DFT results

We ran r2SCAN + spin-orbit coupling on electron transport in CuAg2AsS4 (I-4, tetragonal) (remark: The undoped crystal's own electrons and holes change the coefficient by 10 μV/K or more up to 10¹⁸ per cm³ at 600 K and up to 10¹⁹ at 900 K, and the second set's often at heavier doping and lower temperature too. Those values hang on the gap, and on giving electrons and holes the same relaxation time. r2SCAN usually makes a gap too narrow. HSE06 gives these bands a gap of 1.34 eV) and found that its thermoelectric power (TEP) at 300 K with doping of 1e+18 per cubic centimetre is -245 uV/K, its thermoelectric power (TEP) at 300 K with doping of 1e+19 per cubic centimetre is -94 uV/K, its thermoelectric power (TEP) at 300 K with doping of 1e+20 per cubic centimetre is -66 uV/K and its thermoelectric power (TEP) at 300 K with doping of 1e+21 per cubic centimetre is -39 uV/K.